Simulation summary

[HISS] PbGeP2 in I-42d, #122: unit cell volume = 377.3 Å³, number of atoms in the cell = 16, volume per atom = 23.58 Å³
[PBE] YFe4Sn4Ge2 in I-42m, #121: conventional cell volume = 395.8 Å³, number of formula units Z = 2
[r2SCAN+SOC] Ag9Li in P4/mmm: unit cell volume (Z = 1) = 170.0 Å³
[r2SCAN] Ti2Mo4Co7 in R3m: cell volume V (hexagonal axes, 39 atoms) = 486.0 Å³, volume per atom = 12.46 Å³
[r2SCAN] GaAlIn2SbAs3 in Pmm2, #25: unit cell volume = 216.1 Å³, number of atoms in the cell = 8, volume per atom = 27.01 Å³
[r2SCAN+rVV10] lithium chloride (LiCl) in P63mc, #186: volume of the unit cell = 80.32 Å³, number of atoms in the cell = 4
[HSE06] RbSnH in Ama2, #40: unit cell volume (12 atoms) = 374.3 Å³
[HSE06+D3] Heusler Rh2MnGe in Fm-3m, #225: unit cell volume (16 atoms) = 212.2 Å³
[r2SCAN+U] Ca2FeTiO6 in P21/c: cell volume = 219.8 Å³, number of atoms in the cell = 20, volume per atom = 10.99 Å³
[r2SCAN] SrSn2Bi in R-3m, #166: unit cell volume (hexagonal axes) = 1115 Å³, number of formula units Z = 9
[r2SCAN] Hf2RuAu3 in P4mm: volume of the unit cell (6 atoms) = 106.6 Å³, volume per atom = 17.76 Å³
[PET-OMAD-S (machine-learned potential)] TaW5CN5 in P3m1, #156: cell volume V = 125.0 Å³, number of atoms in the cell = 12
[PBEsol] ThOs2Be2 in I4/mmm, #139: unit-cell volume = 155.2 Å³, number of atoms in the cell = 10
[r2SCAN] Mg3ScN3 in P-31m, #162: unit cell volume (Z = 2) = 171.2 Å³
[HSE06+D3] TiPt2S3Se3 in P3m1, #156: cell volume = 186.5 Å³, number of formula units Z = 1, volume per atom = 20.72 Å³
[PET-OMat-S (machine-learned potential)] Zn3Se2Te in Pmm2: cell volume = 306.5 Å³, number of formula units Z = 2